Calculated properties

We ran HSE06 on La2AgP2O (C2/m) and found that its total magnetic moment per formula unit is 0.00 μB.